First-principles data

[PBEsol] tetragonal Ca₄HgO₅ (I4/m), lattice parameters set to Cd₄HgO₅ values: lowest optical phonon frequency at Γ (imaginary shown as negative) = 100.7 1/cm